We ran DFT-r2SCAN on tetragonal Ir5In12 in P4/mmm and found that its conventional cell volume (17 atoms) is 378.1 Å³. When HgGa2Se2 in C2/m is calculated with DFT-PBEsol, the unit-cell volume (Z = 2) is 262.9 Å³. When tetragonal Ti2FeNiSb2 in I-42d is calculated with LAK, the unit cell volume (Z = 4) is 435.6 Å³. We ran DFT-HSE06 on trigonal SnGe3C2 in P3m1 and found that its conventional cell volume is 101.1 Å³, its number of formula units Z is 1 and its volume per atom is 16.85 Å³. When monoclinic IrRuO4 in P21/c is calculated with DFT-PBEsol, the volume of the conventional unit cell (Z = 2) is 113.6 Å³. We ran DFT-r2SCAN on trigonal AlSi3C3N in P3m1 and found that its unit cell volume is 82.96 Å³ and its number of formula units Z is 1. When hexagonal Ca2Pt4Zn3Al3 in P6/mmm is calculated with r2SCAN+rVV10, the unit cell volume (12 atoms) is 208.6 Å³. We ran rVV10 on AuAsCO in P21/m and found that its unit-cell volume is 172.1 Å³, its number of atoms in the cell is 8 and its volume per atom is 21.52 Å³. When tetragonal BaAgGaGe2 in I-4m2 is calculated with DFT-PBEsol, the unit cell volume (Z = 2) is 222.7 Å³ and the volume per atom is 22.27 Å³. When trigonal CdMnSe2 in P3m1 is calculated with PET-OMat-S (machine-learned potential) (remark: not the ground state), the volume of the conventional unit cell is 111.1 Å³ and the number of formula units Z is 1. We ran vdW-DF-cx on monoclinic strontium peroxide in C2/c and found that its volume of the unit cell is 180.2 Å³, its number of formula units Z is 4 and its volume per atom is 15.02 Å³. We ran DFT-PBEsol on trigonal WMoCuAl9 in P312 and found that its conventional cell volume (12 atoms) is 178.4 Å³. We ran optB88-vdW on rhombohedral Tl2Ga2Se3Te in R3m and found that its volume of the unit cell (hexagonal axes) is 720.0 Å³, its number of formula units Z is 3 and its volume per atom is 30.00 Å³. We ran SCAN on hcp aluminum and found that its conventional cell volume (2 atoms) is 32.83 Å³. We ran DFT-r2SCAN on monoclinic CsFeUN3 in P21/m and found that its unit-cell volume is 233.3 Å³, its number of atoms in the cell is 12 and its volume per atom is 19.44 Å³. When hexagonal K2AuNbO4 in P-6m2 is calculated with DFT-PBEsol, the conventional cell volume (8 atoms) is 134.7 Å³. We ran DFT-PBEsol on hexagonal HfLu in P-6m2 and found that its unit-cell volume (Z = 1) is 47.89 Å³. When ZnV7O17 in C2 is calculated with r2SCAN+U, the volume of the conventional unit cell (Z = 4) is 1451 Å³ and the volume per atom is 14.51 Å³. We ran DFT-r2SCAN on tetragonal KAcPb2Se4 in I4/mmm and found that its volume of the unit cell (16 atoms) is 499.6 Å³ and its volume per atom is 31.22 Å³. When monoclinic LaYTa2O8 in P2 is calculated with DFT-PBEsol, the volume of the conventional unit cell (Z = 1) is 154.2 Å³ and the volume per atom is 12.85 Å³. We ran DFT-r2SCAN on tetragonal RbCu2Zn2As3 in P-4m2 and found that its volume of the unit cell (8 atoms) is 167.0 Å³ and its volume per atom is 20.88 Å³. When triclinic C14H9F3N4O in P-1 is calculated with r2SCAN+rVV10, the volume of the conventional unit cell (Z = 2) is 607.0 Å³. We ran DFT-r2SCAN on tetragonal CrRu2 in I4/mmm and found that its unit cell volume (6 atoms) is 77.57 Å³ and its volume per atom is 12.93 Å³. When TiSnSe3Te in P3m1 is calculated with PBE+D3(BJ), the cell volume (6 atoms) is 147.6 Å³ and the volume per atom is 24.60 Å³.